Calculated properties

When LuH₆P₃O₆ (No. 148) is calculated with DFT (r2SCAN), the crystallographic density Dx is 3.16 g/cm^3, the decomposition energy ΔEd (compound minus competing phases) is 52 meV atom⁻¹ and the cohesion energy is 4.43 eV per atom.
When Heusler Ni2ZrIn (Fm-3m) is calculated with DFT (PBE), the crystallographic density Dx is 8.50 g/cm^3, the decomposition energy ΔEd (compound minus competing phases) is -7 meV atom⁻¹, the cohesion energy is 4.93 eV per atom and the total DOS at the Fermi energy is 0.86 per eV per atom.